Simulation summary

## ZrNi₁₂ in I4/mmm
r²SCAN results
V_zz(Zr): -0.50 ×10²¹ V/m²
asymmetry parameter of the electric field gradient at Zr: 0.00
unsigned quadrupole coupling constant (QCC) of Zr: 2.12 MHz
highest Zr NQR frequency: 0.635 MHz

## Ti₅Ta in P6̄2m
PET-OMAD-S (machine-learned potential) results
softest optical mode frequency at q = 0 (negative if unstable): 111.8 cm^-1

## SrMnFeP₂ in I4̄m2
r²SCAN results
V_zz(Sr): -2.07 ×10²¹ V/m²
asymmetry parameter of the electric field gradient at Sr: 0.00
unsigned quadrupole coupling constant (QCC) of Sr: 15.2 MHz
highest Sr NQR frequency: 2.54 MHz
V_zz(Mn): 3.56 ×10²¹ V/m²
asymmetry parameter of the electric field gradient at Mn: 0.00

## ZnMnTi2O6 in R3
r2SCAN+U results
electron effective mass: 4.90 m_0

## ScCr₄C₄ in I4/m, -0.5% uniaxial deformation along [110]
r²SCAN results
c-axis length: 3.073 angstrom
crystal density: 5.418 g cm⁻³
average distance from each atom to its closest neighbor: 1.956 angstrom
minimum distance from C to its nearest neighbors: 1.885 angstrom
distance from C to its farthest first-shell neighbor: 1.950 angstrom
average Poisson strain: 0.195 %

## amorphous-SiO₂/mostly crystalline HfO₂ interface with an oxide layer of Ac and Ce in a 75:25 ratio
r²SCAN results
remark: a learned potential made the glass
ΔVt: -0.518 V
extra thickness: 3.265 angstrom
excess energy per cation over the crystalline oxide: -0.410 eV

## Mg2RuZn3 in R-3m
r²SCAN results
density of electronic states at ε_F: 0.33 per eV per atom

## Ca3Pd2Ga9 in Immm
r²SCAN results
bulk modulus B_0: 77 GPa

## (100)-oriented TiPdSi surface in Pnma, terminated by Ti over Pd
r²SCAN results
surface relaxation Δz of the outer Ti atoms (relative to the slab center, outward positive): -0.34 angstrom

## Ga₄SnSb₂Te in I4̄2m
r²SCAN results
r2SCAN-calculated ε_inf: 15.72

## Na₂Li(NH₂)₃ in P4₂/m, H self-interstitial (Hᵢ), reservoirs: phases into which the host would decompose
r2SCAN with HSE06 band edges results
defect formation energy at the valence band maximum (q = +1): -2.12 eV
defect formation energy at the valence band maximum (q = -1): 4.30 eV

## In5PAs4 in R-3m
PET-OMAD-S (machine-learned potential) results
G_H: 27.12 GPa
polycrystalline Young's modulus (Hill): 71.79 GPa
C11: 101.7 GPa
C12: 41.82 GPa
C13: 58.85 GPa
C33: 87.33 GPa

## Rb₃Br₂Cl in Immm
r2SCAN with spin–orbit coupling results
r2SCAN band gap with spin-orbit coupling: 4.94 eV

## RbK₃Na₂As₂ in P3m1
LC-ωPBE results
softest optical mode frequency at q = 0 (negative if unstable): 51.20 cm^-1

## LiLa(CN₂)₂ in P2₁/m
GW (G0W0@r2SCAN) results
computed energy band gap: 5.08 eV

## BaTiSb2 in I-42d, (110) surface
RPBE results
remark: relaxed again to a c axis 11% longer than its try's
RPBE adsorption energy of CO: -1.09 eV

## 21R-carborundum in R3m, substitutional Al on the Si site (Al(Si)), Wyckoff position 3a at (0, 0, 0.24), chemical potentials most favourable to the defect
r2SCAN with HSE06 band edges results
remark: further charges may be stable
defect formation energy at the valence band maximum (q = -1): 2.16 eV

## SrPbHgCl6 in P-31c
r2SCAN+rVV10 results
V_zz(Cl): 9.80 ×10²¹ V/m²
asymmetry parameter of the electric field gradient at Cl: 0.65
unsigned quadrupole coupling constant (QCC) of Cl: 19.4 MHz
highest Cl NQR frequency: 10.3 MHz

## Ag₂MgSiSe₄ in I4̄2m
HSE results
computed minimum direct band gap: 1.83 eV

## Ba₂La₂NiAs₄ in P2₁/m
r²SCAN results
total magnetic moment per atom: 0.00 μB per atom

## V₆Sn₂C in P6̄2m
r²SCAN results
density of electronic states at ε_F: 0.44 per eV per atom

## CuZnGaSe₃ in Cm
r²SCAN results
wavenumber ν̃ of the most intense IR line: 220 cm^-1
band strength A of the most intense IR absorption: 191 km/mol
IR intensity summed over all modes: 953 km/mol
frequency of the highest polar LO mode: 278 cm^-1

## Tl6Te3S in C2/m
HSE results
computed energy band gap: 0.14 eV

## Y₅PdS₄ in C2/m
r²SCAN results
real part of the dielectric function at 633 nm: -5.1
ε″(633 nm): 8.6

## AgScTe₂O₈ in Cmmm, at a temperature of 300 K
r²SCAN results
wavenumber below which modes carry 50% of the heat in a polycrystal with 100 nm grains: 92 cm^-1
wavenumber below which modes carry 90% of the heat in a polycrystal with 100 nm grains: 252 cm^-1

## Zr2MoO6 in P-1, (01-1) surface, ending in O over O and Zr2MoO2
r2SCAN+U results
site-projected magnetic moment of the outermost Mo atoms: 1.10 μB

## Pb₂SeTe in Fd3̄m
HSE results
crystal density: 8.097 g cm⁻³
average distance from each atom to its closest neighbor: 3.137 angstrom
length of lattice vector a: 12.68 angstrom

## 3R-silver gallate
GLLB-SC results
computed energy band gap: 1.58 eV
lab value: band gap = 2.38 eV (α, delafossite)

## HoCuO2 in R-3m
r²SCAN results
average volume per atom: 15.0 A^3/atom

## strontium lutetium oxide (SrLu₂O₄) in Pnma, free carriers (electrons)
HSE06 with spin–orbit coupling results
thermopower at 900 K for a doping level of 1e+18 cm⁻³: -595 μV K⁻¹
thermopower at 900 K for a doping level of 1e+19 cm⁻³: -398 μV K⁻¹
thermopower at 900 K for a doping level of 1e+20 cm⁻³: -208 μV K⁻¹
thermopower at 900 K for a doping level of 1e+21 cm⁻³: -63 μV K⁻¹

## CsCdP in P6₃/mmc
HSE results
crystal density: 4.634 g cm⁻³
average distance from each atom to its closest neighbor: 2.999 angstrom
length of lattice vector a: 4.441 angstrom
c-axis length: 11.59 angstrom
mean Cs-site bond distance (CN = 12): 3.870 angstrom

## ScZr₂Pt₂ in P4/mbm
r²SCAN results
remark: metallic, and in good metals electrons carry most of the heat
B/G: 3.40
longitudinal sound velocity: 4.49 km s⁻¹
transverse elastic wave velocity v_t: 2.06 km s⁻¹
v_m: 2.32 km s⁻¹
Debye characteristic temperature: 255 K
minimum lattice contribution to the thermal conductivity: 0.65 W/(m·K)